Computed values

[HSE06 hybrid DFT] LiNb0.375Ta0.625O3 [R3c], random alloy: gaps to the conduction edge at other points (near k = (0, 0.12, 0.01)) = 5.19 eV, gaps to the conduction edge at other points (near k = (0.23, 0.38, 1)) = 5.23 eV, gaps to the conduction edge at other points (zone-boundary point k = (0, 0.5, 1)) = 5.24 eV, gaps to the conduction edge at other points (near k = (0.26, 0.27, 0.64)) = 5.26 eV, gaps to the conduction edge at other points (near k = (0.23, 0.13, 0.13)) = 5.40 eV
[HSE06 hybrid DFT] Ba0.35Sr0.65MoO4 [I41/a], random alloy: gaps to the conduction edge at other points (near k = (0.38, 0.36, 1)) = 5.55 eV
[HSE06 hybrid DFT] In3.5Ga3.5Te10 [R32], random alloy: gaps to the conduction edge at other points (near k = (0, 0.6, 0.48)) = 1.75 eV, gaps to the conduction edge at other points (Γ) = 1.85 eV
[HSE06 hybrid DFT] Bi0.5Tb1.5S3 [Pnma], random alloy (remark: 4f levels left out): gaps to the conduction edge at other points (near k = (0.33, 0, 0)) = 2.15 eV
[HSE06 hybrid DFT] PtSe1.771S0.229 [P-3m1], random alloy: gaps to the conduction edge at other points (near k = (0.28, 0.33, 0.05)) = 0.39 eV, gaps to the conduction edge at other points (near k = (0.11, 0.17, 0.45)) = 0.47 eV
[HSE06 hybrid DFT] Zn0.25Mg0.75GeP2 [I-42d], random alloy: gaps to the conduction edge at other points (near k = (0.14, 0, 1)) = 2.12 eV, gaps to the conduction edge at other points (zone-boundary point k = (0.5, 0.5, 0)) = 2.32 eV